First-principles data

## Cu3Sc3Se8Si [P-4]
PET-OMat-S (machine-learned potential) results
volume of the unit cell (15 atoms): 376.6 Å³

## intermetallic NbIr2Al [P4/mmm]
PET-OMAD-S (machine-learned potential) results
cell volume: 57.94 Å³
number of formula units Z: 1
volume per atom: 14.48 Å³

## calcium palladium boride (Ca2Pd6B) [P4/mmm]
r2SCAN meta-GGA results
cell volume: 144.8 Å³
number of formula units Z: 1

## barium lead tin oxide (BaPbSn2O6) [P4/mmm]
MACE-MPA-0 (machine-learned potential) results
unit cell volume: 143.3 Å³
number of atoms in the cell: 10

## intermetallic Y4CdAuZn2 [Pmm2]
r2SCAN meta-GGA results
unit-cell volume: 188.5 Å³
number of atoms in the cell: 8
volume per atom: 23.56 Å³

## rock-salt KBr [Fm-3m]
DFT (PBE) results
unit cell volume: 301.4 Å³
number of atoms in the cell: 8

## intermetallic Zr2Ni3Ga5 [Ibam]
r2SCAN meta-GGA results
unit cell volume: 602.4 Å³
number of formula units Z: 4

## rubidium thallium sulfide (Rb2Tl2S3) [C2/m]
r2SCAN+rVV10 results
volume of the unit cell (Z = 2): 478.5 Å³

## CdPbSSe [P4/mmm]
PET-OMat-S (machine-learned potential) results
cell volume: 102.9 Å³
number of atoms in the cell: 4
volume per atom: 25.71 Å³

## intermetallic PmErIn2 [Fm-3m]
r2SCAN meta-GGA results
conventional cell volume: 429.0 Å³
number of atoms in the cell: 16

## CGa8O28Si7 [P1]
r2SCAN meta-GGA results
volume of the unit cell: 469.9 Å³
number of atoms in the cell: 44

## MgCd5S2Se4 [Cm]
DFT (PBEsol) results
cell volume V: 639.5 Å³
number of formula units Z: 2